First-principles data

r2SCAN + spin-orbit coupling gives Br8CrLi6 (I4/mmm) a μ_orb of Cr (spins ∥ c) of -0.006 Bohr magnetons.
r2SCAN+U gives BiCr2O8W (Cmmm) a minimum tungsten–oxygen bond distance d_min of 1.92 Å, a minimum chromium–oxygen bond distance d_min of 1.98 Å and a minimum bismuth–oxygen bond distance d_min of 2.13 Å.
r2SCAN + spin-orbit coupling predicts that holes in the valence band of kesterite-type CZTS (remark: The undoped crystal's own electrons and holes change the coefficient by 10 μV/K or more up to 10¹⁸ per cm³ at 600 K and up to 10¹⁹ at 900 K, and the second set's often at heavier doping and lower temperature too. Those values, of which some even have their sign reversed, hang on the gap, and on giving electrons and holes the same relaxation time. r2SCAN usually makes a gap too narrow. HSE06 gives these bands a gap of 1.32 eV) has a thermoelectric power (TEP) at 600 K with doping of 1e+18 per cubic centimetre of 371 μV/K, a thermoelectric power (TEP) at 600 K with doping of 1e+19 per cubic centimetre of 490 μV/K, a thermoelectric power (TEP) at 600 K with doping of 1e+20 per cubic centimetre of 303 μV/K and a thermoelectric power (TEP) at 600 K with doping of 1e+21 per cubic centimetre of 135 μV/K.
DFT-r2SCAN gives ordered Ga0.4Al0.6 (R-3m) a Ga 4s PDOS per atom integrated over occupied states of 1.2, a normalized first moment of the occupied Ga 4s projected density of states about E_F of -5.56 eV, a Ga 4p PDOS per atom integrated over occupied states of 2.0, a normalized first moment of the occupied Ga 4p projected density of states about E_F of -4.59 eV, an Al 3p PDOS per atom integrated over occupied states of 2.0 and a normalized first moment of the occupied Al 3p projected density of states about E_F of -4.69 eV.
DFT-HSE06 gives chromium(II,III) fluoride (C2/c) a computed E_gap of 2.57 eV.
DFT-HSE06 predicts that As6GaIn6P (R3m) (remark: doubtful: the gap is so narrow that the bands may be inverted) has an average electron effective mass of 0.03 m₀.
DFT-r2SCAN predicts that CoRuTe4 (P21/c) has a saturation magnetization of 0.084 T and a spin polarisation at the Fermi level of 90 %.
r2SCAN + spin-orbit coupling predicts that holes in the valence band of magnesium orthotitanate (P4122) (remark: The holes are so heavy that they may hop rather than move in bands, which the calculation assumes) has a thermoelectric power (TEP) at 600 K with doping of 1e+18 per cubic centimetre of 838 μV/K, a thermoelectric power (TEP) at 600 K with doping of 1e+19 per cubic centimetre of 639 μV/K, a thermoelectric power (TEP) at 600 K with doping of 1e+20 per cubic centimetre of 441 μV/K and a thermoelectric power (TEP) at 600 K with doping of 1e+21 per cubic centimetre of 244 μV/K.
DFT-r2SCAN predicts that the 121Sb Mössbauer spectrum of Ni5AlSb (P4/mmm) has a δ(Sb) relative to InSb of 2.14 mm/s, a quadrupolar coupling constant at the Sb nucleus of 3.03 mm/s, a V_zz(Sb) of -6.92 ×10²¹ V/m² and a (V_xx − V_yy)/V_zz at the Sb site of 0.00.
DFT-r2SCAN predicts that mu-phase Fe6Ta7 has an average Bader volume of Ta of 16.1 Å³ and an average Bader volume of Fe of 13.3 Å³.
DFT-PBEsol gives AlFe3Mn4 (Immm) (remark: doubtful) an a of 3.886 Å, a b of 3.914 Å, a c of 11.47 Å, a volumetric mass density of 7.886 g cm⁻³ and an average nearest-neighbor distance of 2.380 Å.
PBEsol+DMFT gives Co6Pd (P-3m1) a maximum PM-phase persistent d-shell moment of 1.067 Bohr magnetons and a max. d-shell μ_inst of 1.707 Bohr magnetons.
r2SCAN+rVV10 predicts that MgO8Ru2 (P1) has a pressure coefficient of the highest-frequency mode of -1.8 cm-1/GPa, a γ_i of the highest-frequency mode of -0.02, a lowest Grüneisen parameter among modes from 50 cm-1 upward of -0.38 and a K_0 of 12 GPa.
DFT-r2SCAN predicts that As4Ba2Cu3 (Ibam) has an elastic tensor component C11 of 111 GPa, an elastic tensor component C12 of 39.4 GPa, an elastic tensor component C13 of 36.8 GPa, an elastic tensor component C22 of 107 GPa, an elastic tensor component C23 of 43.0 GPa and an elastic tensor component C33 of 96.3 GPa.
optB88-vdW predicts that hafnium disulfide (Pnma) has a computed E_g^dir of 0.794 eV.
DFT-r2SCAN gives GeO3Sn (R-3) a band gap pressure coefficient of -37.4 meV/GPa, a computed band-gap deformation potential dE_g/d ln V of 1.12 eV, a computed derivative of the smallest direct gap with respect to ln V of 0.80 eV and a bulk modulus of 30.0 GPa.
r2SCAN with HSE06 band edges predicts that F vacancy in GaAlF6 (R-3) has an ε(1+/0) − E_v of 6.52 eV, an E_c − ε(1+/0) of 2.41 eV, an ε(0/1-) − E_v of 6.52 eV and an E_c − ε(0/1-) of 2.41 eV.
DFT-r2SCAN gives ordered AlP0.25As0.75 (P3m1) a heat of formation of -0.65 eV/atom.
DFT-r2SCAN gives CaCoGa3 (Pnma) a Ca-3d N(E_F) per eV per Ca atom of 0.37, a Co-3d N(E_F) per eV per Co atom of 1.03, a Ga-4s N(E_F) per eV per Ga atom of 0.040 and a Ga-4p N(E_F) per eV per Ga atom of 0.32.
r2SCAN + spin-orbit coupling gives free carriers (electrons) in C2MgNa2O6 (R-3) a thermoelectric power (TEP) at 900 K with doping of 1e+18 per cubic centimetre of -670 μV/K, a thermoelectric power (TEP) at 900 K with doping of 1e+19 per cubic centimetre of -472 μV/K, a thermoelectric power (TEP) at 900 K with doping of 1e+20 per cubic centimetre of -278 μV/K and a thermoelectric power (TEP) at 900 K with doping of 1e+21 per cubic centimetre of -109 μV/K.
r2SCAN+U gives Fe(NH3)2PO4 (P21/c) an average volume per atom of 8.8 A^3/atom.
r2SCAN with HSE06 band edges predicts that Pb on Bi's site in Bi4Ta2O11 (P-1) (site 2i at 0.07 0.05 0.32, in the growth that favours it most) has a formation energy at the VBM for charge state -1 of 1.90 eV.
DFT-HSE06 gives O8SiTe2 (P21) a computed smallest valence-to-conduction band separation at the same k-point of 3.34 eV, a computed band gap with SOC of 3.31 eV, a volumetric mass density of 5.65 g cm⁻³ and an E_hull (compound itself excluded from the hull) of 139 meV per atom.
r2SCAN with HSE06 band edges predicts that a Ba atom occupying a Rb lattice site (BaRb) in Na3O6Rb2Re (C2/m) (remark: further charges may be stable) has a zero-phonon energy for hole capture at a centre of charge 0 of 2.56 eV, a relaxation energy for hole capture in charge state 0 of 0.84 eV, a mean energy of the phonons coupled to hole capture by a centre of charge 0 of 73 meV, a classical barrier for nonradiative hole capture in charge state 0 of 0.88 eV and a photoluminescence peak energy for radiative recombination of a valence-band hole with the defect in charge state 0 of 1.72 eV.
r2SCAN+U and HSE06 predicts that Rb2CrCl5·H2O (Pnma) has an ion-clamped dielectric constant of 2.70, a phonon contribution to the static permittivity of 2.73, a real part of the refractive index of 1.64, a double refraction of 0.058, a reflectivity below the band gap of 0.059 and an α_el of 21.3 Å³ per formula unit.
r2SCAN+rVV10 predicts that Ba4Bi2N (I4/mmm) has a density of states at the Fermi energy including spin-orbit interaction of 0.38 per eV per atom.
DFT-r2SCAN predicts that Cu2NaP2Y (P-3m1) has a small-sphere absorption in water over the 400–700 nm range of 13 μm²/μm³ and a small-sphere absorption in water over the 700–1350 nm range of 1.6 μm²/μm³.
DFT-r2SCAN gives SrGaS3 (P-1) a hole effective mass at 2° from the a axis of 0.86 m₀, a hole effective mass m_h* at 9° from [010] of 4.0 m₀ and a m_h* (8° from c*) of 8.2 m₀.
PET-OMat-S (machine-learned potential) predicts that Al2GaTi2W (C2/m) has a bulk modulus K of 130 GPa.
DFT-r2SCAN gives VFe4 (I4/m) an average V Bader charge of 0.83 e and an average Fe Bader charge of -0.21 e.
DFT-HSE06 predicts that the F-43m SiGe(110)/I-42d zinc germanium arsenide (110) heterointerface (remark: not checked against measurements) has a valence band step from ZnGeAs2 to SiGe of 0.21 eV and a conduction band step from ZnGeAs2 to SiGe of 0.19 eV.
DFT-r2SCAN predicts that AgNTi2 (Pmmn) has a Ti-3d N(E_F) per eV per Ti atom of 0.54, an Ag-4d N(E_F) per eV per Ag atom of 0.031 and a N-2p N(E_F) per eV per N atom of 0.031.